First-principles data

stannite Cu2HgSiTe4 | PBE+D3 | unit cell volume (16 atoms) 449.4 Å³
tetragonal RbPdAuCl4 (P4/mmm) | r2SCAN | unit cell volume (Z = 2) 463.5 Å³ | volume per atom 33.11 Å³
tetragonal Sn2SSe (P4/mmm) | SevenNet-l3i5 (machine-learned potential) | unit cell volume 105.4 Å³ | number of formula units Z 1
cubic Sn3Ge5 (P-43m) | LDA | unit cell volume 207.0 Å³ | number of formula units Z 1 | volume per atom 25.87 Å³
tetragonal MoIr (P4/mmm) | r2SCAN | unit cell volume 29.51 Å³ | number of formula units Z 1
B3 magnesium telluride | r2SCAN | unit cell volume (8 atoms) 269.5 Å³
hexagonal La2CuZnSi2 (P-6m2) | SevenNet-l3i5 (machine-learned potential) | unit cell volume (6 atoms) 133.0 Å³
tetragonal PdNiGe (P4/nmm) | PBEsol | unit cell volume (6 atoms) 79.73 Å³